{"compound": "SrZn5", "space_group": "P6/mmm", "method": "r²SCAN", "total spin moment [μB/formula unit]": 0.00}
{"compound": "Na-Li-Tl-Bi compound NaLiTlBi", "space_group": "P4/nmm", "method": "r²SCAN", "total spin moment [μB/formula unit]": 0.00}
{"compound": "magnesium tin telluride (MgSn3Te4)", "space_group": "Pm-3m", "method": "r²SCAN+rVV10", "total spin moment [μB/formula unit]": 0.00}
{"compound": "manganese rhodium cobalt germanide (MnRhCoGe)", "space_group": "F-43m", "method": "HSE06", "total spin moment [μB/formula unit]": 5.30}
{"compound": "AsNi6O12Sb", "space_group": "F-43m", "method": "r²SCAN", "remark": "another spin order may be lower", "total spin moment [μB/formula unit]": 10.0}
{"compound": "S2SiSr2Te2", "space_group": "P2_1/m", "method": "r²SCAN+rVV10", "total spin moment [μB/formula unit]": 0.00}
{"compound": "CoTa2O7", "space_group": "P1", "method": "r²SCAN+U+rVV10", "remark": "the magnetic order is undecided", "total spin moment [μB/formula unit]": 0.00}
{"compound": "Sc-Co-Cu compound Sc5Co2Cu", "space_group": "I4/mcm", "method": "r²SCAN", "total spin moment [μB/formula unit]": 0.43}
{"compound": "Pt6Ni5Si", "space_group": "Cmmm", "method": "PBEsol", "remark": "another spin order may be lower", "total spin moment [μB/formula unit]": 3.85}
{"compound": "In2Sb2Te5", "space_group": "P-3m1", "method": "rev-vdW-DF2", "total spin moment [μB/formula unit]": 0.00}
{"compound": "HLuO2", "space_group": "P6_3/mmc", "method": "PBE", "total spin moment [μB/formula unit]": 0.00}
{"compound": "Bi2Sn2Te3", "space_group": "R-3m", "method": "r²SCAN+rVV10", "total spin moment [μB/formula unit]": 0.00}
{"compound": "cesium sodium palladium iodide (Cs7NaPd4I24)", "space_group": "Cm", "method": "HSEsol", "total spin moment [μB/formula unit]": 0.00}
{"compound": "Ti-Pt-Ga compound Ti6PtGa", "space_group": "Pm-3", "method": "r²SCAN", "remark": "the magnetic order is undecided", "total spin moment [μB/formula unit]": 0.71}
{"compound": "lutetium tungsten oxide (Lu2WO6)", "space_group": "P4_2/mnm", "method": "r²SCAN", "total spin moment [μB/formula unit]": 0.00}
{"compound": "lead ruthenium oxide (Pb3Ru3O11)", "space_group": "Pn-3", "method": "r²SCAN", "remark": "the magnetic order is undecided", "total spin moment [μB/formula unit]": 0.50}